1. Ba3Mo2O7 (barium molybdenum oxide) [I4/mmm]: PBE0 net magnetization 0.0 μ_B/atom
2. OsSbSe [P21/c], H interstitial, growth conditions most conducive to defect formation: r²SCAN with HSE06 band edges formation energy (EF = Eg/2) 1.50 eV